Computed values

Calculations on V2ScLuO8 [I-4] with r²SCANh (remark: doubtful: it includes the strain energy of another functional's geometry) yield a mixing enthalpy with respect to I41/a LuVO4 and I41/a ScVO4 of 6.512 meV atom⁻¹.